DFT results

r2SCAN predicts that Hf2B (space group R-3m) has a unit cell volume (hexagonal axes, 18 atoms) of 290.2 Å³.
PBEsol predicts that Hg8N4I3Cl (space group P-3m1) has a unit cell volume of 437.5 Å³ and a number of formula units Z of 1.
PET-OMat-S (machine-learned potential) predicts that tetragonal lithium aluminum disulfide (space group I-42d) has a unit cell volume of 321.6 Å³ and a number of atoms in the cell of 16.
HSE06+D3 predicts that rhombohedral W₇TiS₁₆ (space group R3m) has a unit cell volume (hexagonal axes, Z = 3) of 1200 Å³.
HSE06 predicts that hexagonal BiInCoNi₃ (space group P-6m2) has a unit cell volume (6 atoms) of 84.23 Å³ and a volume per atom of 14.04 Å³.
PET-OMAD-S+D3(BJ) (machine-learned potential) gives rhombohedral Al₄GaAs₅ (space group R3m) a unit cell volume (hexagonal axes) of 666.2 Å³ and a number of formula units Z of 3.
r2SCAN+U gives monoclinic WMn₂O₅ (space group Cc) a unit cell volume (32 atoms) of 384.0 Å³.
r2SCAN predicts that hexagonal Zr₃BaN₄ (space group P6₃/mmc) has a unit cell volume (Z = 2) of 221.1 Å³ and a volume per atom of 13.82 Å³.
r2SCAN predicts that tetragonal AlPt₄Sr₂Si₃ (space group P-4m2) has a unit cell volume (10 atoms) of 185.8 Å³.
r2SCAN gives hexagonal Pt₃Lu₂Pr₃ (space group P6₃/mcm) a unit cell volume (16 atoms) of 402.1 Å³ and a volume per atom of 25.13 Å³.
r2SCAN+U gives orthorhombic CrCa₂O₄ (space group Pna2₁) a unit cell volume (Z = 8) of 714.6 Å³ and a volume per atom of 12.76 Å³.
PBEsol predicts that Al4AsS3 (space group I4/mmm) has a unit cell volume of 272.6 Å³ and a number of atoms in the cell of 16.